Computed values

Task: estimate the DFT-PBEsol result for Ti$_{4}$Mn$_{3}$Ru intermetallic in Pmmm, no. 47.
Answer: unit-cell volume (Z = 1) 105.0 Å³ and volume per atom 13.12 Å³

Q: What does DFT-r2SCAN give for CaTl2SnSe4 in I-42m?
A: The unit-cell volume (16 atoms) is 472.7 Å³.

Q: What does HSE06+D3(BJ) give for SiGeSb$_{2}$Se$_{6}$ in R3, no. 146?
A: The unit-cell volume (hexagonal axes) is 748.2 Å³ and the number of formula units Z is 3.

Task: estimate the DFT-PBE result for potassium molybdenum silver carbide (KMo$_{2}$AgC$_{2}$) in P$\bar{6}$m2, no. 187.
Answer: unit-cell volume (6 atoms) 94.57 Å³

Q: What does DFT-r2SCAN give for mercury lead selenide (HgPbSe$_{2}$) in P$\bar{4}$m2, no. 115?
A: The unit-cell volume (Z = 2) is 275.5 Å³.

Task: estimate the DFT-r2SCAN result for titanium cobalt selenide (Ti$_{4}$CoSe$_{8}$) in C2/m, no. 12.
Answer: unit-cell volume (Z = 2) 531.7 Å³

Task: estimate the MACE-MPA-0 (machine-learned potential) result for Heusler Rh$_{2}$CuSn.
Answer: unit-cell volume 240.9 Å³ and number of formula units Z 4

Q: What does DFT-r2SCAN give for Zr$_{2}$Ta$_{3}$C$_{3}$N in P3m1, no. 156?
A: The unit-cell volume (9 atoms) is 113.9 Å³.